Calculated properties

- Fe₇InN₂ (Fm3̄m): LAK volume of the conventional unit cell 493.3 Å³, number of formula units Z 4, volume per atom 12.33 Å³
- ordered In₁.₅Al₀.₅O₃ (R3): GGA-PBEsol unit cell volume (hexagonal axes) 346.9 Å³, number of atoms in the cell 30
- Sc2Ti2Cu8InGa3 (I4/mmm): PET-OMat-S (machine-learned potential) cell volume V 490.4 Å³, number of atoms in the cell 32
- K₂Cr₂GeS₆ (C2/m): r²SCAN unit-cell volume (Z = 2) 482.5 Å³, volume per atom 21.93 Å³